{"compound": "SrGa2Br6", "space_group": "Pnma", "system": "window: 120 400", "method": "DFT-r2SCAN", "frequency of the most intense Raman mode in the 120–400 cm⁻¹ range [cm-1]": 167, "absolute Raman efficiency of the dominant line in the 120–400 cm⁻¹ window [10⁻⁹ per cm and steradian]": 474.5, "total Raman efficiency S_tot in the 120–400 cm⁻¹ window without LO lines [10⁻⁹ per cm and steradian]": 626.5, "Raman area ratio A_peak/A_total (strongest peak within 120–400 cm⁻¹ over full spectrum) [%]": 44, "ω_max(Γ) without LO-TO splitting [cm-1]": 319}
{"compound": "RbPaCl6", "space_group": "R-3", "method": "r²SCAN+rVV10", "remark": "with a line 94% as strong at 137 cm⁻¹", "frequency of the most intense Raman mode in the 120–400 cm⁻¹ range [cm-1]": 341}
{"compound": "SrGa2Br5F", "space_group": "P2_12_12_1", "system": "window: 120 400", "method": "DFT-r2SCAN", "frequency of the most intense Raman mode in the 120–400 cm⁻¹ range [cm-1]": 182, "absolute Raman efficiency of the dominant line in the 120–400 cm⁻¹ window [10⁻⁹ per cm and steradian]": 200.6, "total Raman efficiency S_tot in the 120–400 cm⁻¹ window without LO lines [10⁻⁹ per cm and steradian]": 540.5, "Raman area ratio A_peak/A_total (strongest peak within 120–400 cm⁻¹ over full spectrum) [%]": 19, "ω_max(Γ) without LO-TO splitting [cm-1]": 496}
{"compound": "PbLa2Mo4O16", "space_group": "C2", "system": "window: 120 400", "method": "DFT-r2SCAN", "frequency of the most intense Raman mode in the 120–400 cm⁻¹ range [cm-1]": 318, "absolute Raman efficiency of the dominant line in the 120–400 cm⁻¹ window [10⁻⁹ per cm and steradian]": 200.0, "total Raman efficiency S_tot in the 120–400 cm⁻¹ window without LO lines [10⁻⁹ per cm and steradian]": 827.0, "Raman area ratio A_peak/A_total (strongest peak within 120–400 cm⁻¹ over full spectrum) [%]": 11, "ω_max(Γ) without LO-TO splitting [cm-1]": 917}
{"compound": "Sb3AsO6", "space_group": "P-1", "system": "window: 120 400", "method": "r²SCAN+rVV10", "frequency of the most intense Raman mode in the 120–400 cm⁻¹ range [cm-1]": 361, "absolute Raman efficiency of the dominant line in the 120–400 cm⁻¹ window [10⁻⁹ per cm and steradian]": 690.1, "total Raman efficiency S_tot in the 120–400 cm⁻¹ window without LO lines [10⁻⁹ per cm and steradian]": 1369.9, "Raman area ratio A_peak/A_total (strongest peak within 120–400 cm⁻¹ over full spectrum) [%]": 27, "ω_max(Γ) without LO-TO splitting [cm-1]": 807}
{"compound": "Li2MoO3(TeO3)", "space_group": "R3", "method": "r²SCAN+rVV10", "remark": "with a line 99% as strong at 139 cm⁻¹", "frequency of the most intense Raman mode in the 120–400 cm⁻¹ range [cm-1]": 243}
{"compound": "Rb2SrP2O7", "space_group": "C2/c", "method": "DFT-r2SCAN", "remark": "with a line 80% as strong at 346 cm⁻¹", "frequency of the most intense Raman mode in the 120–400 cm⁻¹ range [cm-1]": 320}